Calculated properties

Q: What does r²SCAN+U give for Fe4K14O13 (P2_1/c)?
A: The me* is 0.60 m_0.

Task: estimate the r²SCAN+rVV10 result for PrLa2K3S6 (C2/m).
Answer: me* 0.65 m_0

Task: estimate the DFT (r2SCAN) result for Sr3In4O9 (R32).
Answer: me* 0.31 m_0

Task: estimate the r²SCAN+rVV10 result for AgRb2BrCl3 (Amm2).
Answer: me* 7.80 m_0